First-principles data

Crystal & Space group & Case & Theory & Remark & Result \\
\hline
In7GaP8 & F-43m & Mg on Ga's site & HSE & - & acceptor level (1-/0) above E_v 0.05 eV; acceptor level (1-/0) below E_c 1.36 eV \\
cubic Y2O3 & - & substitutional Zr impurity at the Y site next to a substitutional Zr impurity at the Y site & r²SCAN & - & transition level (0/2+) above E_v 4.07 eV; acceptor level (1-/0) above E_v 4.63 eV; double acceptor level (2-/1-) above E_v 4.82 eV \\
a-Al18.18O63.64Zr18.18 & - & substitutional P impurity at the Al site, average over sites & HSE & this method failed its lab check; a learned potential made the glass; the carrier often lies away from the defect & double donor level (1+/2+) above E_v 4.28 eV; double donor level (1+/2+) below E_c 0.99 eV; donor level (0/1+) above E_v 2.97 eV; donor level (0/1+) below E_c 2.31 eV \\
alpha-Al2O3 & - & substitutional La impurity at the Al site next to a substitutional Y impurity at the Al site & PBE0 & some electrons of La_Al–Y_Al(-2) may be the host's own & double acceptor level (2-/1-) above E_v 8.40 eV \\